crystal & space group & system & method & remark & result \\
\hline
lead aluminate & Ama2, #40 & - & r²SCAN & - & calculated direct band gap 4.48 eV \\
ZnMg3O4 & P-43m, #215 & vacant O site & HSE & further charges may be stable & (1+/2+) charge transition level above the VBM 2.08 eV; (1+/2+) charge transition level below the CBM 2.37 eV; (0/1+) charge transition level above the VBM 2.68 eV; (0/1+) charge transition level below the CBM 1.77 eV \\
Al2BiAs & P-4m2 & - & r2SCAN+rVV10 & - & lattice thermal conductivity along the a axis at room temperature from the Boltzmann transport equation with r2SCAN 29.90 W/(m K); κL along b at room temperature (r2SCAN, phonon BTE) 29.90 W/(m K); κL along c at room temperature (r2SCAN-BTE) 20.91 W/(m K); phonon mean free path at which the normalized cumulative κL reaches 0.5 (BTE with r2SCAN, T = 300 K) 172.0 nm; κL (avg., isotopically pure, 300 K, r2SCAN-BTE) 26.90 W/(m K); four-phonon contribution to the total scattering rate of heat-carrying phonons at room temperature (BTE, r2SCAN) 16.0 % \\
Ba3GeO5 & I4/mcm, #140 & - & HSE & - & calculated band gap 4.55 eV \\
NpAlCdO6 & P-31c, #163 & - & r²SCAN & - & formation energy from the elements -2.46 eV atom⁻¹ \\
SnSr & Cmcm, #63 & - & r²SCAN & - & plasma frequency along the a axis 2.6 eV; ωp (E ∥ b) 1.7 eV; ωp (E ∥ c) 3.1 eV \\
Zn2Ca2Ba & Cmmm, #65 & - & r²SCAN & - & electric field gradient Vzz at Ba -4.48 ×10²¹ V/m²; EFG asymmetry parameter η at the Ba site 0.15; Ba quadrupolar coupling constant CQ (absolute value) 25.6 MHz; highest Ba NQR frequency 12.8 MHz; electric field gradient Vzz at Ca 1.46 ×10²¹ V/m²; EFG asymmetry parameter η at the Ca site 0.06 \\
AgNiO4 & P-1, #2 & - & r2SCAN+U & - & closest O–O contact distance 1.43 Å; NN Ni–O separation 2.02 Å; NN Ag–O separation 2.17 Å \\
Ni9V2Ge & P4/mmm, #123 & - & r2SCAN + SOC & - & MAE/V 0.13 MJ/m³; magnetocrystalline energy 0.053 meV per magnetic atom \\
PbC12N4H10Br2 & P-1, #2 & S-on-N substitution, site 2i at 0.49 0.56 0.47 & r2SCAN+rVV10 with HSE06 band edges & further charges may be stable & no-phonon line energy for electron trapping by the defect in charge state +1 1.83 eV; relaxation energy E_rel (electron capture, initial charge +1) 0.36 eV; mean phonon energy Eph for capture of an electron by the +1 charge state 91 meV; classical activation energy for non-radiative electron capture by a centre of charge +1 1.50 eV; PL peak position for radiative electron capture by the +1 charge state 1.47 eV \\
ReCoF6 & R-3, #148 & - & r2SCAN+U shifted to the HSE06 gap & - & no(589 nm) 1.62; c-axis refractive index at 589 nm 1.63 \\
PuTl2O2Cl4 & C2/m, #12 & - & r2SCAN+rVV10 & - & formation energy from the elements -1.83 eV atom⁻¹ \\
CuAg2NaCl5 & Cmc2_1, #36 & - & r2SCAN+U+rVV10 & - & Cu quadrupolar coupling constant CQ (absolute value) 70.9 MHz; highest Cu NQR frequency 36.5 MHz \\
AuRhSnS3 & Cmcm & at 300 K & r²SCAN & - & median speed of the phonons responsible for heat conduction along the hardest heat-flow direction 1.3 km s⁻¹; median relaxation time of heat-carrying phonons along the lowest-κ direction 15 ps \\
Ag3GeF7 & Cm, #8 & negative charge carriers (e⁻) & HSE06 + SOC & - & S (600 K, doping 1e+18 cm⁻³) -512 uV/K; S (600 K, doping 1e+19 cm⁻³) -316 uV/K; S (600 K, doping 1e+20 cm⁻³) -138 uV/K \\
GaIrMnNb & F-43m, #216 & - & r²SCAN & - & maximum spin moment within an atomic sphere 3.47 μ_B \\
GaTi3C & Pm-3m, #221 & +3% biaxial strain in the (001) plane & r2SCAN+SOC & - & electronic DOS in a window of about ±0.2 eV centered on the Fermi energy 0.670 states/eV per atom; E_strain 28.75 meV/atom; mean in-plane stress (negative in compression) 10.12 GPa \\
CrPSe3 & Pnma & - & r2SCAN+rVV10 & - & mean-field critical temperature 204 K; paramagnetic Curie temperature θp 204 K; spin wave (SW) bandwidth WSW 54 meV \\
MgAs4 & P4_12_12, #92 & - & r²SCAN & - & lattice thermal conductivity along the a axis at room temperature from the Boltzmann transport equation with r2SCAN 3.26 W/(m K); κL along b at room temperature (r2SCAN, phonon BTE) 3.26 W/(m K); κL along c at room temperature (r2SCAN-BTE) 2.45 W/(m K); phonon mean free path at which the normalized cumulative κL reaches 0.5 (BTE with r2SCAN, T = 300 K) 43.3 nm; κL (avg., isotopically pure, 300 K, r2SCAN-BTE) 3.01 W/(m K); four-phonon contribution to the total scattering rate of heat-carrying phonons at room temperature (BTE, r2SCAN) 6.7 % \\
BiTi2Sc2Sb & I4mm, #107 & - & r²SCAN & - & bulk modulus K 79 GPa \\
Al2Ga6N5P3 & Cm, #8 & neutral Cu at an interstitial site, 32-atom cell & GGA-PBEsol & - & electronic DOS in a window of about ±0.4 eV centered on the Fermi energy 0.092 states/eV per atom \\
Rh2O3 & R-3c & at 600 K & r²SCAN & - & third- to second-order force ratio F3/F2 in percent at classical thermal displacements 16; percentage contribution of four-phonon processes to the scattering of heat-carrying phonons 5; percent of lattice heat conduction due to interband phonon tunneling 1 \\
La2Rh3PdSi4 & P-4m2 & - & r²SCAN & - & ρλ along the worst axis 31.2 ×10⁻¹⁶ Ω m² \\
monoclinic hafnia & P2_1/c, #14 & Cu at an interstitial site & HSE & - & no-phonon line energy for electron trapping by the defect in charge state +2 3.32 eV; relaxation energy E_rel (electron capture, initial charge +2) 1.51 eV; PL peak position for radiative electron capture by the +2 charge state 1.81 eV; emission bandwidth at room temperature for electron capture by a center of charge +2 0.79 eV \\
AgGeF5 & C2/c, #15 & - & r²SCAN & - & mean Ag on-site force constant 49 N/m; mean Ge on-site force constant 582 N/m; mean F on-site force constant 159 N/m \\
Ti3Ru4Ge4 & Immm & - & PET-OMAD-S (machine-learned potential) & - & bulk modulus K 184 GPa \\
HgCs2Po2 & C2/m, #12 & - & PET-MAD-S 1.6 (machine-learned potential) & doubtful: it relaxed to a cell whose proportions differ from the given one's by over 8%; without LO-TO splitting & top zone-centre optical mode 172 cm-1 \\
Nb14WSb & Cmmm & - & r²SCAN & - & electric field gradient Vzz at W 28.2 ×10²¹ V/m²; EFG asymmetry parameter η at the W site 0.13; electric field gradient Vzz at Sb 7.29 ×10²¹ V/m²; EFG asymmetry parameter η at the Sb site 0.89; Sb quadrupolar coupling constant CQ (absolute value) 95.7 MHz; highest Sb NQR frequency 25.8 MHz \\
MnY2F8 & C2/m, #12 & - & r2SCAN+U & - & E_above_hull 47 meV/atom; ρ_calc 4.92 g/cm³ \\
Mo3W5(111) slab & P4/mmm, #123 & - & r²SCAN & - & surface energy σ 3.55 J/m2 \\
RePO3Cl6 & P2_1/c, #14 & - & r2SCAN+rVV10 & - & electric field gradient Vzz at Re -35.8 ×10²¹ V/m²; EFG asymmetry parameter η at the Re site 0.07; Re quadrupolar coupling constant CQ (absolute value) 1679 MHz; highest Re NQR frequency 503 MHz; electric field gradient Vzz at P -5.60 ×10²¹ V/m²; EFG asymmetry parameter η at the P site 0.05 \\
WTiO4 & P2/m, #10 & - & r2SCAN+U & - & Ti 3d PDOS per atom integrated over occupied states 1.8; occupied Ti 3d band center relative to the valence band maximum -5.35 eV; W 5d PDOS per atom integrated over occupied states 3.5; occupied W 5d band center relative to the valence band maximum -4.25 eV; O 2p PDOS per atom integrated over occupied states 4.9; occupied O 2p band center relative to the valence band maximum -4.82 eV \\